TiHS (space group P-6m2), u: 9.0, double counting: fixed, bands: r2scan, kelvin: 600
functional: r²SCAN+DMFT at 600 K with U = 9 eV and a fixed double counting, paramagnetic
DMFT spectral gap in the paramagnetic state: 0.0 eV
DMFT mass enhancement: 1.43
DMFT Sommerfeld coefficient per mole of formula units: 6.4 mJ/(mol K²)
largest persistent on-site moment along one axis in the paramagnetic DMFT solution: 0.21 Bohr magnetons
max. local √⟨m_z²⟩ (DMFT): 1.58 Bohr magnetons